Crystal & Symmetry & System & Functional & Remark & Result \\
\hline
Y2LaSb3 & P-3m1, No. 164 & - & r2SCAN+rVV10 & - & ⟨q_Bader⟩(La) 1.58 e; ⟨q_Bader⟩(Y) 1.75 e; ⟨q_Bader⟩(Sb) -1.69 e \\
F-43m BeTe(110) on P-3m1 La2O3(0001) & - & - & r2SCAN+rVV10 with HSE06 band edges & - & valence band lineup (BeTe measured from La2O3) 1.91 eV; conduction band lineup (BeTe measured from La2O3) -0.976 eV \\
Na2ZnSiSe4 & I-4 & at 4 GPa & vdW-DF & - & theoretical lowest direct bandgap 2.632 eV \\
melt-quenched amorphous Si:H (9 at.% H, 2.364 g/cm3) & - & - & r2SCAN+rVV10 & a learned potential made the glass & harmonic phonon specific heat at 100 K 0.300 J g⁻¹ K⁻¹; harmonic phonon specific heat at 150 K 0.464 J g⁻¹ K⁻¹; harmonic phonon specific heat at 200 K 0.591 J g⁻¹ K⁻¹; harmonic phonon specific heat at 250 K 0.681 J g⁻¹ K⁻¹; harmonic phonon specific heat at 300 K 0.744 J g⁻¹ K⁻¹; harmonic phonon specific heat at 400 K 0.820 J g⁻¹ K⁻¹ \\
CdVBr4 & C2/m & - & r2SCAN+U+rVV10 shifted to the HSE06 gap & - & direct absorption edge (α = 1 μm⁻¹) 3.68 eV; theoretical absorption edge offset above Eg 0.55 eV; direct absorption edge (α = 10 μm⁻¹) 4.16 eV; direct absorption coefficient at 589 nm 0.00 per μm; η_max of an ideal 0.5 μm thick solar cell (direct transitions only) 0.9 % \\
(001)-oriented Pt2Ca5 surface & C2/c, No. 15 & top layer Ca, then Ca and CaPt and, on the other side, top layer Ca, then CaPt & r2SCAN & - & surface energy γ̄ (mean of top and bottom surfaces) 0.76 J/m2; half the trace of the mean surface stress tensor (tensile positive) 0.9 N/m \\
tetragonal double perovskite barium yttrium tantalate & - & antisite tantalum on the yttrium sublattice, in the growth that favours it most & r2SCAN with HSE06 band edges & - & defect formation enthalpy with the Fermi energy at midgap -3.26 eV \\
ScSr3P3 & P2_1/c, No. 14 & lithium substitutional on strontium, site 4e at 0.31 0.74 0.79 & HSE06 & - & E(3+/-) - E_VBM 0.39 eV; E_CBM - E(3+/-) 1.96 eV \\
PdTi2C & Cmcm, No. 63 & - & r2SCAN & - & principal component of the electric field gradient at the palladium site 3.07 ×10²¹ V/m²; EFG asymmetry parameter η at the Pd site 0.07; absolute value of the nuclear quadrupole coupling constant of palladium 49.0 MHz; highest ν_NQR(Pd) 14.7 MHz; principal component of the electric field gradient at the carbon site 0.78 ×10²¹ V/m²; EFG asymmetry parameter η at the C site 0.41 \\
Ia-3 Lu2O3(110) on F-43m ZnS(110) & - & - & r2SCAN+rVV10 with HSE06 band edges & - & valence band lineup (Lu2O3 measured from ZnS) -1.69 eV; conduction band lineup (Lu2O3 measured from ZnS) 0.618 eV \\
HfZrTiNi3PdAs4 & Pm & - & r2SCAN & - & C11 212 GPa; C12 102 GPa; C13 93.0 GPa; C22 226 GPa; C23 108 GPa; C33 264 GPa \\
ZnNdAsO & P4/nmm, No. 129 & - & r2SCAN & - & optical dielectric constant calculated with r2SCAN 8.84 \\
HfTeS & C2/m, No. 12 & - & r2SCAN+rVV10 & - & C11 31.2 GPa; C12 7.6 GPa; C13 7.2 GPa; C22 85.8 GPa; C23 20.0 GPa; C33 107 GPa \\
(100)-oriented Bi2Ag2Ba surface & P4/nmm, No. 129 & 4.9 Å film & r2SCAN & doubtful & density of states within about 0.2 eV of the Fermi energy 0.262 states/eV per atom \\
melt-quenched amorphous SnGeInZnOx (Sn:Ge:In:Zn = 62:16:11:11) & - & - & r2SCAN+rVV10 & a learned potential made the glass & site-averaged Ge Born charge 3.61 e; site-averaged In Born charge 3.41 e; site-averaged O Born charge -2.03 e; site-averaged Sn Born charge 4.08 e; site-averaged Zn Born charge 2.26 e \\
BaPdSi & P213 & - & r2SCAN+SOC & The undoped crystal's own electrons and holes change the coefficient by 10 μV/K or more up to 10²¹ per cm³ at 300 K, up to 10²¹ at 600 K and up to 10²¹ at 900 K, and the second set's often at heavier doping and lower temperature too. Those values hang on the overlap, and on giving electrons and holes the same relaxation time. HSE06 gives these bands no gap & intrinsic σ/τ at 300 K 100 ×10¹⁸ per Ω m s; intrinsic σ/τ at 600 K 100 ×10¹⁸ per Ω m s; intrinsic σ/τ at 900 K 100 ×10¹⁸ per Ω m s \\
o-hafnium dioxide & Pca2_1, No. 29 & native oxygen interstitial & HSE06 & - & net magnetic moment of the defect with charge 0 0 μ_B; net magnetic moment of the defect with charge -2 0 μ_B \\
Zn2Zr4N & Fd-3m, No. 227 & neutral missing zirconium atom, site 16c at 0 0 0, Zr-rich & r2SCAN & - & E_f 1.52 eV \\
HfSn3Zr4P2 & Fmmm & - & MACE-MPA-0 (machine-learned potential) & - & lowest zone-center optical phonon frequency (negative if imaginary) -148.2 cm-1 \\
AgDy3GeS7 & P6_3, No. 173 & antimony substitutional on germanium & HSE06 & 4f levels left out & E(+/0) - E_VBM 1.77 eV; E_CBM - E(+/0) 1.16 eV; E(0/-) - E_VBM 1.81 eV; E_CBM - E(0/-) 1.12 eV \\
SrCa8Bi6 & R-3 & - & r2SCAN and r2SCAN+rVV10 & - & high-frequency dielectric constant 8.58; ionic part of the relative permittivity 6.06; n 2.93; refractive index anisotropy (Δn) 0.172; reflectance R (hν < Eg) 0.241; electronic polarizability 92.3 Å³ per formula unit \\
CaBa3S4 & P4/mmm, No. 123 & - & r2SCAN+rVV10 & - & energy separation between the two highest valence bands 0.00 eV \\
La2Sc2HfZrPt4 & C222 & - & PET-MAD-S 1.6 (machine-learned potential) & - & volume 22.9 A^3/atom \\
SrCaO4 & C2, No. 5 & - & HSE06 & - & theoretical smallest direct band-gap energy Eg,dir 5.31 eV \\